r2SCAN predicts that TaNpO₄ in P2/c has an energy offset ΔE to the next same-spin valence band of 0.00 eV.

r2SCAN+U predicts that NiCr3O6 in R3 has an energy offset ΔE to the next same-spin valence band of 0.00 eV.

r2SCAN+U predicts that MnMgSiO₅ in P1̄ has an energy offset ΔE to the next same-spin valence band of 0.01 eV.

r2SCAN+U gives VCoMg₆O₈ in P4/mmm an energy offset ΔE to the next same-spin valence band of 0.07 eV.

r2SCAN gives PuSr₂KO₅ in Immm an energy offset ΔE to the next same-spin valence band of 0.12 eV.

r2SCAN predicts that Eu₇H₁₂Br₂ in P6̄ has an energy offset ΔE to the next same-spin valence band of 0.00 eV.

r2SCAN+U predicts that Sr2CrNpO6 in I4/m has an energy offset ΔE to the next same-spin valence band of 0.62 eV.

r2SCAN+rVV10 gives GdNdH₂Cl₄ in P6̄m2 an energy offset ΔE to the next same-spin valence band of 0.24 eV.

r2SCAN gives Na2V3SeS6 in Amm2 an energy offset ΔE to the next same-spin valence band of 0.07 eV.

r2SCAN+rVV10 predicts that Bi₂Mn₂Ba₂O in P6₃/mmc has an energy offset ΔE to the next same-spin valence band of 0.00 eV.

r2SCAN+U gives CrGaSbO₆ in P4₂nm an energy offset ΔE to the next same-spin valence band of 0.02 eV.

r2SCAN+rVV10 gives manganese phosphorus trisulfide (MnPS₃) in P3̄1m an energy offset ΔE to the next same-spin valence band of 0.00 eV.

r2SCAN+U+rVV10 predicts that Mo3SeCl7 in P3m1 has an energy offset ΔE to the next same-spin valence band of 0.35 eV.

r2SCAN+rVV10 predicts that CH₃CoNa₃O₇P₂ in P2₁/m has an energy offset ΔE to the next same-spin valence band of 0.11 eV.

r2SCAN+U gives NiAgF₄ in P2₁/c an energy offset ΔE to the next same-spin valence band of 0.11 eV.

r2SCAN+U predicts that quadruple perovskite Fe₄Cu₃GdO₁₂ has an energy offset ΔE to the next same-spin valence band of 0.00 eV.